First-principles data

When C5H5F5O2Zn (space group P-1) is calculated with r2SCAN+rVV10, the energy above hull is 354 meV/atom, the cohesive energy is 4.40 eV/atom and the density is 2.28 g/cm³. When ScGeNbO6 (space group P-1, No. 2) is calculated with DFT (r2SCAN), the density is 5.19 g/cm³, the energy above competing phases is 40 meV/atom and the cohesive energy is 6.29 eV/atom. We ran r2SCAN+rVV10 with HSE06 band edges on tetragonal FePd(100) on a hexagonal Li3N(10-10) substrate (remark: this method failed a lab check: a barrier's change between two metals on one substrate) and found that its electron barrier is -0.27 eV and its hole barrier is 2.28 eV. We ran DFT (r2SCAN) on LaTiSbO6 (space group P312, No. 149) (at 300 K) and found that its frequency below which heat is carried in 100 nm grains (50%) is 75 cm-1 and its frequency below which heat is carried in 100 nm grains (90%) is 268 cm-1.